Simulation summary

Crystal, Space group, Functional, Remark, Result
Ga5P3As2, I-4m2, PET-OMAD-S (machine-learned potential), -, unit cell volume 422.2 Å³; number of atoms in the cell 20
paraelectric LiNbO3, -, r2SCAN+rVV10, -, unit cell volume (hexagonal axes) 316.5 Å³; number of formula units Z 6
CaCu4P2, "P2/m, #10", GGA-PBEsol, -, unit cell volume 97.90 Å³; number of atoms in the cell 7; volume per atom 13.99 Å³
B6As, "Cmcm, #63", r2SCAN+rVV10, -, unit cell volume 516.9 Å³; number of atoms in the cell 56
NaSr2Ta3O10, "P4/mmm, #123", SevenNet-l3i5+D3(BJ) (machine-learned potential), -, unit cell volume (Z = 1) 234.9 Å³
Cr4TlGa, "P4/nmm, #129", GGA-PBEsol, doubtful, unit cell volume 161.1 Å³; number of formula units Z 2
Bi2Te3-type In2Te3, "R-3m, #166", r2SCAN+rVV10, -, "unit cell volume (hexagonal axes, Z = 3) 464.1 Å³"
ordered K1.5Rb1.5H2Cl, "C2, #5", r²SCAN, -, unit cell volume 681.6 Å³; number of atoms in the cell 24; volume per atom 28.40 Å³